Calculated properties

HSE06 gives Na3LaPa2Te6 (C2/m) a calculated band gap of 0.00 eV.
HSE06 predicts that Ta3O8 (Pmma) (+0.75% uniaxial strain along [010]) has a calculated band gap of 0.00 eV.
HSE06 predicts that orthorhombic GaLaO5Sr2 (Fmmm, orthorhombic) has a calculated band gap of 5.04 eV.
HSE06 predicts that Ca10(AsO4)6Se (P-3) has a calculated band gap of 4.19 eV.
HSE06 gives monoclinic As6Ca3HfSc2 (C2/m, monoclinic) a calculated band gap of 0.00 eV.
HSE06 predicts that orthorhombic Bi6Cd4O13 (Amm2, orthorhombic) has a calculated band gap of 2.71 eV.
optB88-vdW gives monoclinic Br4CdCl2IrRb (C2, monoclinic) (+3.6% (100) biaxial strain, out-of-plane dimension fixed) a calculated band gap of 1.68 eV.
HSE06 predicts that monoclinic ISbSe2Zn (C2/m, monoclinic) (same cell size and shape as CdSbSe2I) has a calculated band gap of 1.90 eV.
HSE06 predicts that orthorhombic Li4O4Si (Cmcm, orthorhombic) has a calculated band gap of 7.35 eV.
HSE12s predicts that MnPd4Ag (P-1) has a calculated band gap of 0.00 eV.
r²SCAN+SOC predicts that the (0001) surface of Rh2Pt (P-3m1) (6.6 Å film) has a calculated band gap of 0.00 eV.
HSE06 gives orthorhombic CdGeO4Pb (Pmc21, orthorhombic) (+1.6% (100) biaxial strain, out-of-plane dimension fixed) (remark: doubtful) a calculated band gap of 0.26 eV.
LDA gives trigonal Au3CuIn (P3m1, trigonal) a calculated band gap of 0.00 eV.
r2SCAN predicts that tetragonal CrCu3La2P4 (P-4m2, tetragonal) (same cell size and shape as La2CrIr3P4) has a calculated band gap of 0.00 eV.
HSE06 gives NbTaGa (P63/mmc) a calculated band gap of 0.00 eV.
r2SCAN gives tetragonal Al2N (I41/amd, tetragonal) a calculated band gap of 0.00 eV.